First-principles data

LaCuH4 (P21/m, No. 11); r2SCAN meta-GGA; lanthanum 5d density of states at the Fermi energy per eV per lanthanum atom: 0.10; lanthanum 4f density of states at the Fermi energy per eV per lanthanum atom: 0.064; copper 3d density of states at the Fermi energy per eV per copper atom: 0.030; hydrogen 1s density of states at the Fermi energy per eV per hydrogen atom: 0.010
CaW4C4 (I4/m, No. 87); DFT (PBEsol); shear modulus μ: 74 GPa; Young's modulus: 199 GPa
Pt2Cm5O12 (C2/m, No. 12); r2SCAN meta-GGA; n(O 2p) per atom summed over filled states: 4.8; centre of gravity of the occupied O 2p states with respect to the Fermi energy: -3.21 eV
CuAlSi2As4 (I-4, No. 82); r2SCAN meta-GGA; formation energy from the elements: -0.24 eV atom⁻¹
amorphous Ge0.74Bi0.2Al0.06O1.87; r²SCAN+rVV10 (remark: a learned potential made the glass; this method failed its lab check; its conductivities tend to be low); κAF at 600 K: 0.561 W m-1 K-1
YPuCl6 (C2, No. 5); HSE06 hybrid DFT; calculated minimum direct band gap: 3.62 eV
AuSnBi (I4mm); rev-vdW-DF2 (remark: doubtful); avg. Fermi velocity vF: 8.781 10⁵ m/s
NiRhP (P4/nmm, No. 129); r²SCAN + spin-orbit coupling (remark: The undoped crystal's own electrons and holes change the coefficient by 10 μV/K or more up to 10²¹ per cm³ at 300 K, up to 10²¹ at 600 K and up to 10²¹ at 900 K, and the second set's often at heavier doping and lower temperature too. Those values, of which some even have their sign reversed, hang on the overlap, and on giving electrons and holes the same relaxation time. r2SCAN can close a real gap); ratio of electrical conductivity to relaxation time at room temperature without doping: 210 ×10¹⁸ per Ω m s; ratio of electrical conductivity to relaxation time at 600 K without doping: 210 ×10¹⁸ per Ω m s; ratio of electrical conductivity to relaxation time at 900 K without doping: 210 ×10¹⁸ per Ω m s
CaLa2MnO6 (R-3, No. 148); r²SCAN+U; energy above the hull (EAH): 13 meV/atom; density: 5.97 g/cm3
Sr2CuIn3 (Fmmm, No. 69); r2SCAN meta-GGA; Bader partial charge averaged over Sr sites: 1.35 e; Bader partial charge averaged over Cu sites: -0.60 e; Bader partial charge averaged over In sites: -0.70 e
GaNb4Te6Se2 (Imm2, No. 44); r²SCAN+rVV10; conduction-band effective mass: 0.91 m₀
Na2HfWO6 (R-3, No. 148); r²SCAN shifted to the HSE06 gap; photon energy hν at the 1 per micron onset of direct absorption: 4.21 eV; calculated E_onset − Eg: 0.32 eV; photon energy hν at the 10 per micron onset of direct absorption: 4.42 eV; direct optical absorption coefficient α at λ = 589 nm: 0.00 per μm; ideal PCE at 0.5 μm absorber thickness (direct transitions only): 0.0 %
HfSiO4(100)/AlSb(110) interface; r²SCAN+rVV10 with HSE06 band edges; band offset VBM(HfSiO4) − VBM(AlSb): -4.77 eV; band offset CBM(HfSiO4) − CBM(AlSb): 0.962 eV
La3Pt8Ga3 (C2/m, No. 12); r2SCAN meta-GGA; bare intraband plasma frequency ħω_p: 3.17 eV; minimum unscreened plasma energy over polarizations: 2.39 eV; lowest bulk plasmon energy: 12.29 eV; −Re(ε)/Im(ε) at a wavelength of 633 nm: 0.03; solar absorptance at zero transmittance: 42 %; visible light transmittance of a 10 nm film: 25 %
Ra2CdWO6 (Fm-3m, No. 225); r2SCAN meta-GGA; highest NQR transition frequency for O: 0.579 MHz
La5Sn (C2/m, No. 12); r2SCAN meta-GGA; cell volume per atom: 33.7 Å³ per atom
Rb2NaTl3Br6 (C2/m, No. 12); r²SCAN+rVV10; Na quadrupolar coupling magnitude: 0.878 MHz; highest NQR transition frequency for Na: 0.450 MHz
Mn3Cl7F (Cm, No. 8); r²SCAN+U+rVV10; plasma frequency: 0.21 eV; RMS Fermi velocity: 0.98 ×10⁵ m/s; lowest plasma frequency ωp: 0.13 eV; Drude plasma energy (maximum over directions): 0.27 eV; ρλ along the most favorable axis: 877 ×10⁻¹⁶ Ω m²; charge-current spin polarization Pj: 100 %
Ba3Nb16O23 (Cmmm, No. 65); r2SCAN meta-GGA; 1D u_rms(Ba) at 298 K: 0.082 Å; 1D u_rms(Nb) at 298 K: 0.053 Å; 1D u_rms(O) at 298 K: 0.071 Å
ordered Hg0.2Cd0.8O (C2/m, No. 12), (31-2)-oriented surface, outermost layer HgCd4O5, subsurface HgCd4O5; r2SCAN meta-GGA; vertical relaxation of surface cadmium (negative towards the centre of the slab): -0.01 Å
c-In2O3, Zn-on-In substitution neighboring a Sn-on-In substitution; PBE0; binding energy of the complex (Sn(In)^+ + Zn(In)^0 ⇌ (Sn(In)-Zn(In))^+, positive means attraction): 0.18 eV; binding energy of the complex (Sn(In)^+ + Zn(In)^- ⇌ (Sn(In)-Zn(In))^0, positive means attraction): 0.48 eV
Rb3Tl2I5 (C2/m), Sr on Rb's site, site 4i at 0.2 0 0.8; r²SCAN+rVV10 with HSE06 band edges (remark: further charges may be stable); no. of unpaired e⁻ (charge +1): 0.00; no. of unpaired e⁻ (charge 0): 1
SnPtS2Se2 (C2/m, No. 12), +1.6% uniaxial strain along [001]; HSE06+D3(BJ); lowest optical-branch frequency at the BZ center (negative for an imaginary mode): 87.49 cm⁻¹
Hf3TiIn2C2 (P3m1, No. 156); r2SCAN meta-GGA; D(EF): 0.25 per eV per atom
Sr3SnAs4 (Pnma, No. 62), Sn monovacancy, in the growth that favours it most; r²SCAN+rVV10 with HSE06 band edges (remark: further charges may be stable); E_form (EF at midgap): 0.44 eV
InAsS3 (Cmc21); r²SCAN + spin-orbit coupling (remark: The undoped crystal's own electrons and holes change the coefficient by 10 μV/K or more up to 10¹⁸ per cm³ at 900 K, and the second set's often at heavier doping and lower temperature too. Those values hang on the gap, and on giving electrons and holes the same relaxation time. r2SCAN usually makes a gap too narrow. HSE06 gives these bands a gap of 1.48 eV); thermoelectric power of the undoped crystal at 600 K: -288 μV K⁻¹; thermoelectric power of the undoped crystal at 900 K: -206 μV K⁻¹
Yb4Hf3O12 (P-1, No. 2); r2SCAN meta-GGA; cell volume per atom: 12.7 Å³ per atom
Mg2Ga2O5 (P2, No. 3); r2SCAN meta-GGA; cell volume per atom: 10.0 Å³ per atom
wurtzite ZnSe, interstitial Zn; r²SCAN with HSE06 band edges (remark: further charges may be stable); no. of unpaired e⁻ (charge +2): 0.00; no. of unpaired e⁻ (charge +1): 1; no. of unpaired e⁻ (charge 0): 0.00
Zr3Pd4Sb4 (I-42m); r2SCAN meta-GGA; k²_max (thickness-shear mode): 0.1 %; highest transverse thin-film piezoelectric coefficient e31,f: 0.09 C/m²; largest piezoelectric energy harvesting (PEH) figure of merit: 0.04 GPa
Ru2AuAl3 (P4/mmm, No. 123); HSE06 hybrid DFT; calculated band gap Eg: 0.00 eV
RbIn2TlSe4 (P-6m2), +2% biaxial strain in the (10-10) plane; DFT (PBEsol) (remark: doubtful); low-frequency dielectric constant: 21.8